Crystal & Symmetry & System & Method & Cu solution enthalpy [eV] & Cu solution enthalpy at saturation [eV] & Misfit volume of Cu [Å3] & Solution enthalpy difference (at saturation minus from the element) [eV] \\
\hline
orthorhombic AgHf2N & Cmcm & copper dissolved at low concentration & r²SCAN & -0.01 & 0.38 & -4.2 & 0.39 \\